First-principles data

1. CaZn3Ga (I4mm): r2SCAN formation energy relative to the convex hull 21 meV atom⁻¹, atomization energy per atom 2.20 eV per atom, density of states at the Fermi level 0.39 per eV per atom, bare linear specific-heat coefficient γb 4.55 mJ/(mol K²), theoretical density 5.45 g/cm^3
2. Hg2PuF4 (C2/m): r2SCAN formation energy relative to the convex hull 125 meV atom⁻¹, atomization energy per atom 3.76 eV per atom, density of states at the Fermi level 0.50 per eV per atom, bare linear specific-heat coefficient γb 8.19 mJ/(mol K²), theoretical density 6.63 g/cm^3, ΔHf (incl. SOC) -2.651 eV per atom
3. Y3Pd3Al (Cmcm): r2SCAN formation energy relative to the convex hull 42 meV atom⁻¹, atomization energy per atom 4.91 eV per atom, density of states at the Fermi level 0.53 per eV per atom, bare linear specific-heat coefficient γb 8.82 mJ/(mol K²), theoretical density 6.74 g/cm^3
4. Ge2SbS3 (P2_1/m): r²SCAN+rVV10 formation energy relative to the convex hull 120 meV atom⁻¹, atomization energy per atom 3.54 eV per atom, density of states at the Fermi level 0.21 per eV per atom, bare linear specific-heat coefficient γb 3.00 mJ/(mol K²), theoretical density 4.27 g/cm^3, ΔHf (incl. SOC) -0.177 eV per atom
5. AgIn2Se4 (P-42m): r²SCAN+rVV10 formation energy relative to the convex hull 88 meV atom⁻¹, atomization energy per atom 3.19 eV per atom, density of states at the Fermi level 0.61 per eV per atom, bare linear specific-heat coefficient γb 10.15 mJ/(mol K²), theoretical density 5.55 g/cm^3
6. Y6BiAs3Se2 (C2/m): r²SCAN+rVV10 formation energy relative to the convex hull 27 meV atom⁻¹, atomization energy per atom 5.42 eV per atom, density of states at the Fermi level 0.29 per eV per atom, bare linear specific-heat coefficient γb 8.3 mJ/(mol K²), theoretical density 6.15 g/cm^3, ΔHf (incl. SOC) -1.816 eV per atom
7. Y2Mg3Co2 (Cmmm): r2SCAN formation energy relative to the convex hull 28 meV atom⁻¹, atomization energy per atom 3.35 eV per atom, density of states at the Fermi level 0.42 per eV per atom, bare linear specific-heat coefficient γb 6.86 mJ/(mol K²), theoretical density 3.93 g/cm^3
8. Ni2TaSn (P6_3/mmc): r2SCAN formation energy relative to the convex hull 56 meV atom⁻¹, atomization energy per atom 5.35 eV per atom, density of states at the Fermi level 0.60 per eV per atom, bare linear specific-heat coefficient γb 5.60 mJ/(mol K²), theoretical density 11.75 g/cm^3, ΔHf (incl. SOC) -0.214 eV per atom
9. ScAgAl2 (Pnma): r2SCAN formation energy relative to the convex hull 20 meV atom⁻¹, atomization energy per atom 3.90 eV per atom, density of states at the Fermi level 0.13 per eV per atom, bare linear specific-heat coefficient γb 1.20 mJ/(mol K²), theoretical density 4.79 g/cm^3
10. HfTaC (P3m1): r2SCAN formation energy relative to the convex hull 78 meV atom⁻¹, atomization energy per atom 7.99 eV per atom, density of states at the Fermi level 0.77 per eV per atom, bare linear specific-heat coefficient γb 5.46 mJ/(mol K²), theoretical density 13.79 g/cm^3, ΔHf (incl. SOC) -0.684 eV per atom
11. Ba3ScNb2O9 (P-3m1): r2SCAN formation energy relative to the convex hull 6 meV atom⁻¹, atomization energy per atom 6.55 eV per atom, density of states at the Fermi level 0.23 per eV per atom, bare linear specific-heat coefficient γb 8.2 mJ/(mol K²), theoretical density 6.25 g/cm^3
12. Zn7Ga5 (C2/m): r2SCAN formation energy relative to the convex hull 94 meV atom⁻¹, atomization energy per atom 1.95 eV per atom, density of states at the Fermi level 0.27 per eV per atom, bare linear specific-heat coefficient γb 7.7 mJ/(mol K²), theoretical density 7.03 g/cm^3
13. Ni2CoGa (C2/m): r2SCAN formation energy relative to the convex hull 83 meV atom⁻¹, atomization energy per atom 4.38 eV per atom, density of states at the Fermi level 0.63 per eV per atom, bare linear specific-heat coefficient γb 5.96 mJ/(mol K²), theoretical density 9.09 g/cm^3
14. TlV2WO8 (C2/m): r²SCAN+U formation energy relative to the convex hull 53 meV atom⁻¹, density of states at the Fermi level 0.08 per eV per atom, bare linear specific-heat coefficient γb 2.2 mJ/(mol K²), theoretical density 5.05 g/cm^3, total DOS at the Fermi energy calculated with SOC 0.08 per eV per atom
15. CaPd9Sb2 (P4/mmm): r2SCAN formation energy relative to the convex hull 39 meV atom⁻¹, atomization energy per atom 4.11 eV per atom, density of states at the Fermi level 0.29 per eV per atom, bare linear specific-heat coefficient γb 8.2 mJ/(mol K²), theoretical density 10.41 g/cm^3, ΔHf (incl. SOC) -0.434 eV per atom
16. CoRh5Ir4 (P4/mmm): r2SCAN formation energy relative to the convex hull 30 meV atom⁻¹, atomization energy per atom 6.04 eV per atom, density of states at the Fermi level 1.07 per eV per atom, bare linear specific-heat coefficient γb 25.2 mJ/(mol K²), theoretical density 16.29 g/cm^3, ΔHf (incl. SOC) -0.010 eV per atom
17. Ti3Fe2Pd2As4 (Pm): r2SCAN formation energy relative to the convex hull 26 meV atom⁻¹, atomization energy per atom 4.57 eV per atom, density of states at the Fermi level 0.23 per eV per atom, bare linear specific-heat coefficient γb 5.9 mJ/(mol K²), theoretical density 7.24 g/cm^3
18. La4Y11S22 (C2/m): r2SCAN formation energy relative to the convex hull 0.0 meV atom⁻¹, atomization energy per atom 5.87 eV per atom, density of states at the Fermi level 0.07 per eV per atom, bare linear specific-heat coefficient γb 6.3 mJ/(mol K²), theoretical density 4.13 g/cm^3
19. U2Co3Ge (P6_3/mmc): r2SCAN formation energy relative to the convex hull 0.0 meV atom⁻¹, atomization energy per atom 5.10 eV per atom, density of states at the Fermi level 0.99 per eV per atom, bare linear specific-heat coefficient γb 13.98 mJ/(mol K²), theoretical density 13.8 g/cm^3, ΔHf (incl. SOC) -0.305 eV per atom
20. Ti2AuGa (P4/mmm): r2SCAN formation energy relative to the convex hull 0.0 meV atom⁻¹, atomization energy per atom 4.42 eV per atom, density of states at the Fermi level 0.49 per eV per atom, bare linear specific-heat coefficient γb 4.68 mJ/(mol K²), theoretical density 9.25 g/cm^3, ΔHf (incl. SOC) -0.538 eV per atom
21. YPd8Ga4 (I4/mmm): r2SCAN formation energy relative to the convex hull 58 meV atom⁻¹, atomization energy per atom 4.41 eV per atom, density of states at the Fermi level 0.42 per eV per atom, bare linear specific-heat coefficient γb 13.0 mJ/(mol K²), theoretical density 9.89 g/cm^3
22. kappa-Co3AlC: r2SCAN formation energy relative to the convex hull 112 meV atom⁻¹, atomization energy per atom 5.18 eV per atom, density of states at the Fermi level 0.35 per eV per atom, bare linear specific-heat coefficient γb 4.15 mJ/(mol K²), theoretical density 6.97 g/cm^3
23. Sc6GeAs3P2 (C2/m): r2SCAN formation energy relative to the convex hull 52 meV atom⁻¹, atomization energy per atom 5.08 eV per atom, density of states at the Fermi level 0.21 per eV per atom, bare linear specific-heat coefficient γb 5.9 mJ/(mol K²), theoretical density 4.35 g/cm^3
24. ScFeBC (P4/nmm): r2SCAN formation energy relative to the convex hull 77 meV atom⁻¹, atomization energy per atom 6.08 eV per atom, density of states at the Fermi level 0.30 per eV per atom, bare linear specific-heat coefficient γb 2.88 mJ/(mol K²), theoretical density 4.71 g/cm^3